Computed values

formula & space group & method & formation energy relative to the convex hull [meV/atom] & cohesive energy E_c [eV per atom] & DOS at E_F [per eV per atom] & bare Sommerfeld coefficient [mJ/(mol K²)] & ρ [g cm⁻³] \\
\hline
MgNiAl3 & P21/m & r²SCAN & 38 & 3.72 & 0.34 & 4.00 & 3.36 \\